{"formula": "Bi3Se4", "sg": "R-3m", "xc": "PBEsol + SOC", "unscreened plasma energy ħω_pl [eV]": 3.0, "r.m.s. band velocity at the Fermi level [×10⁶ m/s]": 0.51, "ω_log [meV]": 8.6, "coupling-weighted RMS phonon energy [meV]": 11, "electron-phonon coupling constant λ times mean square phonon energy [meV²]": 85, "phonon energy at which the cumulative electron-phonon coupling λ(ω) reaches half its total [meV]": 12}
{"formula": "Nb6GeSb", "sg": "Pm-3", "xc": "DFT-r2SCAN", "absorption cross section per particle volume (C_abs/V) for a small sphere immersed in water, 400 to 700 nm [μm²/μm³]": 10, "absorption cross section per particle volume (C_abs/V) for a small sphere immersed in water, 700 to 1350 nm [μm²/μm³]": 3.7}
{"formula": "ZrNiSb", "sg": "Pnma", "xc": "DFT-r2SCAN", "ρ [g/cc]": 8.45, "formation energy with respect to competing phases [meV/atom]": 42, "atomisation energy per atom [eV/atom]": 4.98, "DOS at the Fermi level [per eV per atom]": 0.48}
{"formula": "SnTiGe2Te2", "sg": "P4mm", "case": "+1.2% [001] uniaxial strain", "xc": "DFT (LDA)", "frequency of the lowest Γ-point optical mode (negative values denote imaginary frequencies) [cm⁻¹]": 32.11}
{"formula": "amorphous Ta54Zr33Bi13 oxide", "xc": "r2SCAN+rVV10", "remark": "a learned potential made the glass", "mass density [g/cc]": 7.327, "tensile modulus [GPa]": 103.003, "average cation CN": 6.005, "average bond distance [Å]": 2.078, "energy of formation from the elements [eV/atom]": -3.068}
{"formula": "Ag3NbSeTe3", "sg": "R3m", "xc": "DFT-PBEsol", "remark": "without LO-TO splitting", "highest optical phonon frequency at Γ [cm⁻¹]": 279}
{"formula": "BaSn2", "sg": "Fd-3m", "xc": "DFT-r2SCAN", "spectral reflectance R(λ) at 450 nm [%]": 50, "spectral reflectance R(λ) at 550 nm [%]": 58, "spectral reflectance R(λ) at 633 nm [%]": 68, "spectral reflectance R(λ) at 650 nm [%]": 68}
{"formula": "PdGeS3", "sg": "C2/m", "case": "silicon on the germanium site (Si_{Ge}), site fraction 1/6", "xc": "DFT (LDA)", "remark": "doubtful: it includes the strain energy of another functional's geometry", "energy of substitution [eV]": -0.94}
{"formula": "LiO (0001) (P63/mmc) grown on CdGeAs2 (100) (I-42d)", "xc": "r2SCAN+rVV10 with HSE06 band edges", "VBO (film − the substrate) [eV]": -0.660, "CBO (film − the substrate) [eV]": 3.25}
{"formula": "Ca2CoWO6", "sg": "C2/m", "xc": "r2SCAN+U", "principal component of the electric field gradient at the calcium site [×10²¹ V/m²]": -2.70, "quadrupole asymmetry parameter for calcium": 0.49, "magnitude of the Ca quadrupole coupling constant [MHz]": 2.66, "highest-frequency Ca NQR line [MHz]": 0.556, "principal component of the electric field gradient at the cobalt site [×10²¹ V/m²]": 10.4, "quadrupole asymmetry parameter for cobalt": 0.07}
{"formula": "Y5AlSe4", "sg": "I4/m", "xc": "DFT-r2SCAN", "absorption cross section per particle volume (C_abs/V) for a small sphere immersed in water, 400 to 700 nm [μm²/μm³]": 24, "absorption cross section per particle volume (C_abs/V) for a small sphere immersed in water, 700 to 1350 nm [μm²/μm³]": 12}
{"formula": "TiNiAl6", "sg": "C2/m", "xc": "DFT-PBEsol", "remark": "without LO-TO splitting", "highest optical phonon frequency at Γ [cm⁻¹]": 373}